{"compound": "Nb3Mo3Si2", "space_group": "R32", "method": "r²SCAN", "unit cell volume (hexagonal axes) [Å³]": 371.8, "number of atoms in the cell": 24}
{"compound": "ScRu2Ga", "space_group": "P4/mmm", "method": "r²SCAN", "cell volume V [Å³]": 59.84, "number of atoms in the cell": 4}
{"compound": "Sc2O2Se", "space_group": "P63/mmc", "method": "r²SCAN", "unit-cell volume (10 atoms) [Å³]": 143.0}
{"compound": "Rb2NaSmCl6", "space_group": "Fm-3m", "method": "GGA-PBEsol", "volume of the conventional unit cell (40 atoms) [Å³]": 1214}